{"formula": "La2SeSF2", "sg": "P4mm", "case": "at 600 K", "xc": "r²SCAN", "ω at 50% κph accumulation [1/cm]": 59, "ω at 90% κph accumulation [1/cm]": 145}
{"formula": "AsS2", "sg": "P2_1", "case": "at 600 K", "xc": "r²SCAN+rVV10", "ω at 50% κph accumulation [1/cm]": 32, "ω at 90% κph accumulation [1/cm]": 62}
{"formula": "Ba2HI2F", "sg": "P-4m2", "case": "at 600 K", "xc": "r²SCAN+rVV10", "ω at 50% κph accumulation [1/cm]": 48, "ω at 90% κph accumulation [1/cm]": 84}
{"formula": "Cu3Mg2SbO6", "sg": "R-3c", "case": "at 300 K", "xc": "r²SCAN", "ω at 50% κph accumulation [1/cm]": 66, "ω at 90% κph accumulation [1/cm]": 221}
{"formula": "Tb3ONSe2", "sg": "C2/m", "case": "at 600 K", "xc": "r²SCAN", "ω at 50% κph accumulation [1/cm]": 50, "ω at 90% κph accumulation [1/cm]": 159}
{"formula": "La3BeSbS7", "sg": "P6_3", "case": "at 300 K", "xc": "r²SCAN", "ω at 50% κph accumulation [1/cm]": 33, "ω at 90% κph accumulation [1/cm]": 93}
{"formula": "Sr6CoRu2O12", "sg": "C2/m", "case": "at 300 K", "xc": "r²SCAN+U", "ω at 50% κph accumulation [1/cm]": 55, "ω at 90% κph accumulation [1/cm]": 228}
{"formula": "PbSb2Te4", "sg": "R-3m", "case": "at 300 K", "xc": "r²SCAN+rVV10", "ω at 50% κph accumulation [1/cm]": 30, "ω at 90% κph accumulation [1/cm]": 95}
{"formula": "Mn2CoGa", "sg": "Imm2", "case": "at 300 K", "xc": "r²SCAN", "ω at 50% κph accumulation [1/cm]": 117, "ω at 90% κph accumulation [1/cm]": 204}
{"formula": "BiCdO3", "sg": "R3", "case": "at 300 K", "xc": "r²SCAN", "ω at 50% κph accumulation [1/cm]": 37, "ω at 90% κph accumulation [1/cm]": 113}
{"formula": "HfRhBi", "sg": "F-43m", "case": "at 600 K", "xc": "r²SCAN", "ω at 50% κph accumulation [1/cm]": 57, "ω at 90% κph accumulation [1/cm]": 122}
{"formula": "Na2BSO4F3", "sg": "P-1", "case": "at 300 K", "xc": "r²SCAN", "ω at 50% κph accumulation [1/cm]": 48}
{"formula": "GaSb3(PO4)6", "sg": "R3", "case": "at 600 K", "xc": "r²SCAN", "ω at 50% κph accumulation [1/cm]": 54, "ω at 90% κph accumulation [1/cm]": 232}
{"formula": "BaMgMnTe3", "sg": "Cmcm", "case": "at 300 K", "xc": "r²SCAN+rVV10", "ω at 50% κph accumulation [1/cm]": 38, "ω at 90% κph accumulation [1/cm]": 85}
{"formula": "Ba2SrBi2", "sg": "Cmc2_1", "case": "at 600 K", "xc": "r²SCAN+rVV10", "ω at 50% κph accumulation [1/cm]": 19, "ω at 90% κph accumulation [1/cm]": 54}
{"formula": "lanthanum yttriate", "sg": "P2_1/m", "case": "at 300 K", "xc": "r²SCAN", "ω at 50% κph accumulation [1/cm]": 47, "ω at 90% κph accumulation [1/cm]": 173}
{"formula": "Nd2TeS2", "sg": "P-3m1", "case": "at 300 K", "xc": "r²SCAN+rVV10", "ω at 50% κph accumulation [1/cm]": 52, "ω at 90% κph accumulation [1/cm]": 100}
{"formula": "LiCaN", "sg": "Pnma", "case": "at 300 K", "xc": "r²SCAN", "ω at 50% κph accumulation [1/cm]": 103, "ω at 90% κph accumulation [1/cm]": 251}
{"formula": "Ca2ZrSe4", "sg": "Pbam", "case": "at 300 K", "xc": "r²SCAN+rVV10", "ω at 50% κph accumulation [1/cm]": 49, "ω at 90% κph accumulation [1/cm]": 149}
{"formula": "YBi(PO4)2", "sg": "I-4m2", "case": "at 600 K", "xc": "r²SCAN", "ω at 50% κph accumulation [1/cm]": 63, "ω at 90% κph accumulation [1/cm]": 298}
{"formula": "Ni(VO)2(PO4)2·4H2O", "sg": "I4/m", "case": "at 300 K", "xc": "r²SCAN+U", "ω at 50% κph accumulation [1/cm]": 67, "ω at 90% κph accumulation [1/cm]": 291}
{"formula": "BaLaAgSe2S", "sg": "Cmcm", "case": "at 600 K", "xc": "r²SCAN+rVV10", "ω at 50% κph accumulation [1/cm]": 37, "ω at 90% κph accumulation [1/cm]": 107}
{"formula": "Pt4SeS3", "sg": "P-4m2", "case": "at 300 K", "xc": "r²SCAN", "ω at 50% κph accumulation [1/cm]": 57, "ω at 90% κph accumulation [1/cm]": 121}
{"formula": "strontium tantalum oxynitride", "sg": "Cc", "case": "at 300 K", "xc": "r²SCAN", "ω at 50% κph accumulation [1/cm]": 99, "ω at 90% κph accumulation [1/cm]": 377}